CdHgSSe in P3m1
functional: DFT-PBEsol
conventional cell volume: 107.5 Å³
number of formula units Z: 1

ZnTa2N4 in P63mc
functional: DFT (r2SCAN)
cell volume (28 atoms): 327.3 Å³

ZrSnS4 in P2/m
functional: PBE+D3(BJ)
unit cell volume: 133.8 Å³
number of formula units Z: 1

CoSiSe in P21/c
functional: r2SCAN+rVV10
unit cell volume: 177.2 Å³
number of atoms in the cell: 12

Pb2CGe in R3m
functional: DFT-PBE
unit-cell volume (hexagonal axes): 637.0 Å³
number of formula units Z: 6

LaYCN2O2 in P3m1
functional: DFT-PBEsol
cell volume (Z = 1): 104.8 Å³
volume per atom: 14.97 Å³

NiCd3 in Pm-3m
functional: DFT (r2SCAN)
unit cell volume (Z = 1): 70.15 Å³
volume per atom: 17.54 Å³

Ba3CaRu4O12 in Amm2
functional: SevenNet-0 (machine-learned potential)
cell volume V: 525.0 Å³
number of atoms in the cell: 40

LiCaBi in F-43m
functional: DFT (r2SCAN)
volume of the conventional unit cell: 378.8 Å³
number of atoms in the cell: 12

NaHgPO4 in Cmcm
functional: DFT (r2SCAN)
unit cell volume: 355.6 Å³
number of atoms in the cell: 28
volume per atom: 12.70 Å³

Rb2CePmSe4 in P2/m
functional: r2SCAN+rVV10
unit cell volume: 258.6 Å³
number of formula units Z: 1

Fe2SN3 in Pm
functional: hybrid DFT (HSE06)
remark: doubtful: it relaxed to a cell whose proportions differ from the given one's by over 8%
cell volume V: 55.45 Å³
number of atoms in the cell: 6
volume per atom: 9.242 Å³